Computed values

Ag1 Al2 Cu1 S4 in I-4 by PBEsol -> unit-cell volume (16 atoms) 309.2 Å³
Ag2 Ga1 In1 S4 in I-42m by MACE-MPA-0 (machine-learned potential) -> volume of the conventional unit cell 379.1 Å³, number of formula units Z 2
SrTl2As2 in R-3m by PBEsol -> unit cell volume (hexagonal axes) 442.7 Å³, number of formula units Z 3
Ru3 S5 Se1 in P212121 by r2SCAN -> unit cell volume 553.0 Å³, number of formula units Z 4, volume per atom 15.36 Å³
Cl5 Cr1 Na2 O1 in Cm by PET-OMat-S (machine-learned potential) -> unit cell volume (Z = 2) 467.5 Å³
N1 Na1 Sn1 in P63mc by PBE -> unit cell volume 109.3 Å³, number of formula units Z 2
Pb3CGe2 in P3m1 by PBEsol -> volume of the unit cell (6 atoms) 163.2 Å³
Mg2 Te5 Zn3 in I-4m2 by PET-OMat-S (machine-learned potential) -> cell volume 630.6 Å³, number of atoms in the cell 20, volume per atom 31.53 Å³
Au6 Co1 Li1 Mn1 in Cm by r2SCAN -> unit cell volume 292.0 Å³, number of atoms in the cell 18
beta-Ga2O3 in C2/m by MACE-MPA-0+D3(BJ) (machine-learned potential) -> unit cell volume (20 atoms) 214.4 Å³
Sc2TlP in R-3m by HSE06 -> unit-cell volume (hexagonal axes) 263.6 Å³, number of atoms in the cell 12
Co1 Nb1 Pd1 in Imm2 by PBEsol -> volume of the unit cell (6 atoms) 84.72 Å³
WFePt2 in P4/mmm by MACE-MPA-0 (machine-learned potential) -> unit cell volume (4 atoms) 59.19 Å³
Al1 In1 N2 in P3m1 by WC -> volume of the conventional unit cell 51.64 Å³, number of formula units Z 1
Al1 B1 Mn1 in Cmcm by r2SCAN -> unit cell volume (12 atoms) 126.0 Å³
Cs1 Nb1 O6 W1 in Imma by PET-MAD-S 1.6+D3(BJ) (machine-learned potential) -> unit cell volume 556.6 Å³, number of atoms in the cell 36